Calculated properties

We ran r2SCAN+U on MgFe$_{4}$P$_{12}$O$_{36}$ in #1 and found that its theoretical band gap is 0.0 eV.
We ran r²SCAN on ordered Sn$_{0.375}$Ge$_{0.625}$Se in #8 (Cm ordering, 75% unlike pairs) and found that its theoretical band gap is 1.0 eV.